{"formula": "orthorhombic Ca₅LaMg₆", "sg": "No. 71", "xc": "r²SCAN", "energy above the convex hull [meV atom⁻¹]": 18, "atomization energy per atom [eV per atom]": 2.14, "total DOS at the Fermi energy [per eV per atom]": 0.84, "unrenormalized Sommerfeld coefficient γ_0 [mJ/(mol K²)]": 23.8, "calculated density [g/cm^3]": 2.13}
{"formula": "tetragonal DyFe₂Ge₂", "sg": "No. 139", "xc": "r²SCAN", "energy above the convex hull [meV atom⁻¹]": 0.0, "total DOS at the Fermi energy [per eV per atom]": 0.32, "unrenormalized Sommerfeld coefficient γ_0 [mJ/(mol K²)]": 3.70, "calculated density [g/cm^3]": 8.39, "non-4f contribution to the total magnetic moment [μB per formula unit]": 5.28}
{"formula": "tetragonal Sr₄AlP₄", "sg": "No. 137", "xc": "r2SCAN+rVV10", "energy above the convex hull [meV atom⁻¹]": 90, "atomization energy per atom [eV per atom]": 4.03, "total DOS at the Fermi energy [per eV per atom]": 0.68, "unrenormalized Sommerfeld coefficient γ_0 [mJ/(mol K²)]": 14.49, "calculated density [g/cm^3]": 3.41}
{"formula": "Ag5Au2Zn5", "sg": "C2/m", "xc": "r²SCAN", "energy above the convex hull [meV atom⁻¹]": 25, "atomization energy per atom [eV per atom]": 2.47, "total DOS at the Fermi energy [per eV per atom]": 0.24, "unrenormalized Sommerfeld coefficient γ_0 [mJ/(mol K²)]": 6.7, "calculated density [g/cm^3]": 10.93, "DFT+SOC formation energy [eV per atom]": -0.093}
{"formula": "Hf4AgSi4", "sg": "C2/m", "xc": "r²SCAN", "energy above the convex hull [meV atom⁻¹]": 73, "atomization energy per atom [eV per atom]": 5.91, "total DOS at the Fermi energy [per eV per atom]": 0.33, "unrenormalized Sommerfeld coefficient γ_0 [mJ/(mol K²)]": 6.93, "calculated density [g/cm^3]": 10.13, "DFT+SOC formation energy [eV per atom]": -0.690}
{"formula": "orthorhombic La₄Co₂Cu", "sg": "No. 63", "xc": "r²SCAN", "energy above the convex hull [meV atom⁻¹]": 138, "atomization energy per atom [eV per atom]": 4.11, "total DOS at the Fermi energy [per eV per atom]": 0.83, "unrenormalized Sommerfeld coefficient γ_0 [mJ/(mol K²)]": 13.65, "calculated density [g/cm^3]": 6.66}
{"formula": "orthorhombic Y₂Mn₅B₄", "sg": "No. 69", "xc": "r²SCAN", "energy above the convex hull [meV atom⁻¹]": 89, "atomization energy per atom [eV per atom]": 4.78, "total DOS at the Fermi energy [per eV per atom]": 0.41, "unrenormalized Sommerfeld coefficient γ_0 [mJ/(mol K²)]": 10.8, "calculated density [g/cm^3]": 5.93}
{"formula": "hexagonal Ta₃GeC₂", "sg": "No. 194", "xc": "r²SCAN", "energy above the convex hull [meV atom⁻¹]": 43, "atomization energy per atom [eV per atom]": 7.72, "total DOS at the Fermi energy [per eV per atom]": 0.36, "unrenormalized Sommerfeld coefficient γ_0 [mJ/(mol K²)]": 5.04, "calculated density [g/cm^3]": 13.54, "DFT+SOC formation energy [eV per atom]": -0.550}
{"formula": "tetragonal Ca₂LaSbN", "sg": "No. 123", "xc": "r²SCAN", "energy above the convex hull [meV atom⁻¹]": 58, "atomization energy per atom [eV per atom]": 4.32, "total DOS at the Fermi energy [per eV per atom]": 0.43, "unrenormalized Sommerfeld coefficient γ_0 [mJ/(mol K²)]": 5.10, "calculated density [g/cm^3]": 4.89, "DFT+SOC formation energy [eV per atom]": -1.235}
{"formula": "tetragonal TaPt₉Al₂", "sg": "No. 123", "xc": "r²SCAN", "energy above the convex hull [meV atom⁻¹]": 0.0, "atomization energy per atom [eV per atom]": 6.28, "total DOS at the Fermi energy [per eV per atom]": 0.39, "unrenormalized Sommerfeld coefficient γ_0 [mJ/(mol K²)]": 11.0, "calculated density [g/cm^3]": 18.3, "DFT+SOC formation energy [eV per atom]": -0.737}
{"formula": "TlFeOsO6", "sg": "P312", "xc": "r2SCAN+U", "energy above the convex hull [meV atom⁻¹]": 92, "total DOS at the Fermi energy [per eV per atom]": 0.35, "unrenormalized Sommerfeld coefficient γ_0 [mJ/(mol K²)]": 7.47, "calculated density [g/cm^3]": 8.32, "DFT+SOC formation energy [eV per atom]": -1.184}
{"formula": "tetragonal WMnPt₂", "sg": "No. 123", "xc": "r²SCAN", "energy above the convex hull [meV atom⁻¹]": 56, "atomization energy per atom [eV per atom]": 6.09, "total DOS at the Fermi energy [per eV per atom]": 0.58, "unrenormalized Sommerfeld coefficient γ_0 [mJ/(mol K²)]": 5.44, "calculated density [g/cm^3]": 17.43, "DFT+SOC formation energy [eV per atom]": -0.436}
{"formula": "La5S7", "sg": "C2/m", "xc": "r2SCAN+rVV10", "energy above the convex hull [meV atom⁻¹]": 38, "atomization energy per atom [eV per atom]": 6.04, "total DOS at the Fermi energy [per eV per atom]": 0.15, "unrenormalized Sommerfeld coefficient γ_0 [mJ/(mol K²)]": 4.2, "calculated density [g/cm^3]": 4.75, "observed": "La5S7 (phase not stated): density = 4.87 g/cm³ (x-ray)"}
{"formula": "tetragonal YCu₂GaGe", "sg": "No. 129", "xc": "r²SCAN", "energy above the convex hull [meV atom⁻¹]": 0.0, "atomization energy per atom [eV per atom]": 4.29, "total DOS at the Fermi energy [per eV per atom]": 0.30, "unrenormalized Sommerfeld coefficient γ_0 [mJ/(mol K²)]": 3.60, "calculated density [g/cm^3]": 7.16}
{"formula": "CeAgSn", "sg": "P63mc", "xc": "r²SCAN", "energy above the convex hull [meV atom⁻¹]": 0.0, "atomization energy per atom [eV per atom]": 4.02, "total DOS at the Fermi energy [per eV per atom]": 0.04, "unrenormalized Sommerfeld coefficient γ_0 [mJ/(mol K²)]": 0.27, "calculated density [g/cm^3]": 7.84, "DFT+SOC formation energy [eV per atom]": -0.651}
{"formula": "monoclinic FeRh₂Pt₈", "sg": "No. 12", "xc": "r²SCAN", "energy above the convex hull [meV atom⁻¹]": 15, "atomization energy per atom [eV per atom]": 5.67, "total DOS at the Fermi energy [per eV per atom]": 1.02, "unrenormalized Sommerfeld coefficient γ_0 [mJ/(mol K²)]": 26.4, "calculated density [g/cm^3]": 18.55, "DFT+SOC formation energy [eV per atom]": -0.117}